Simulation summary

Within MACE-MPA-0 (machine-learned potential), tetragonal ordered BaZr0.5Ti0.5O3 (P4/mmm) is found to have a unit cell volume (10 atoms) of 143.1 Å³.
gamma-copper monobromide (F-43m) was studied in DFT-PBE, where its volume of the unit cell equals 189.6 Å³, its number of formula units Z equals 4 and its volume per atom equals 23.71 Å³.
Within rev-vdW-DF2, ZrPdSe4 (P2/m) is found to have a unit cell volume (Z = 1) of 135.6 Å³ and a volume per atom of 22.60 Å³.
rhombohedral BaCa2Zn2MgCd (R3m) was studied in DFT-PBEsol, where its unit cell volume (hexagonal axes, 21 atoms) equals 617.6 Å³.
monoclinic Cu2CdSnS2Te2 (C2) was studied in DFT-r2SCAN, where its cell volume V equals 406.3 Å³ and its number of atoms in the cell equals 16.
Mg2ZnHg3Se3Te3 (Cm) was studied in DFT-r2SCAN, where its volume of the unit cell (24 atoms) equals 726.1 Å³.
Within DFT-r2SCAN, hexagonal LaAlGe (lanthanum aluminum germanide) (P-6m2) is found to have a cell volume V (Z = 1) of 71.01 Å³ and a volume per atom of 23.67 Å³.
monoclinic NiAlCl6 (C2/m) was studied in r²SCAN+rVV10, where its unit cell volume equals 680.1 Å³, its number of formula units Z equals 4 and its volume per atom equals 21.25 Å³.
Within DFT-PBEsol, hexagonal Ti (titanium) (P6/mmm) is found to have a unit-cell volume of 49.33 Å³, a number of atoms in the cell of 3 and a volume per atom of 16.44 Å³.
cubic antiperovskite Na3SeH was studied in DFT (LDA), where its unit cell volume (5 atoms) equals 85.60 Å³.
Within DFT-r2SCAN, hexagonal BaPd3Au2 (P6/mmm) is found to have a unit cell volume (6 atoms) of 123.1 Å³.
NaScBi2As2 (Pmm2) was studied in DFT-PBEsol, where its unit cell volume equals 150.6 Å³ and its number of atoms in the cell equals 6.